Simulation summary

compound, symmetry, case, functional, remark, result
ordered CdSe₀.₇₅S₀.₂₅, "Pmn2₁, No. 31", "Eu-for-Cd substitution (Eu(Cd)), 4b site (0.24, 0.67, 0.0), under growth conditions most favorable to the defect", r²SCAN+rVV10 with HSE06 band edges, -, formation energy with Fermi level at valence band top (charge +1) 0.50 eV; formation energy with Fermi level at valence band top (charge 0) 1.16 eV
ordered Mg₀.₅Zn₀.₅Se, "I4̄2d, No. 122", "Li-for-Mg substitution (Li(Mg)), under the most favorable growth conditions for the defect", r²SCAN+rVV10 with HSE06 band edges, further charges may be stable, formation energy with Fermi level at valence band top (charge +1) 1.08 eV; formation energy with Fermi level at valence band top (charge 0) 0.95 eV; formation energy with Fermi level at valence band top (charge -1) 1.59 eV
CsNaTe, P4/nmm, "interstitial Cs, in the growth that favours it most", r²SCAN+rVV10 with HSE06 band edges, -, formation energy with Fermi level at valence band top (charge +1) -1.11 eV; formation energy with Fermi level at valence band top (charge 0) 1.73 eV
ScBiO₄, "Cmmm, No. 65", "Zr-for-Sc substitution (Zr(Sc)), reservoirs: phases into which the host would decompose", r²SCAN with HSE06 band edges, further charges may be stable, formation energy with Fermi level at valence band top (charge +1) -1.50 eV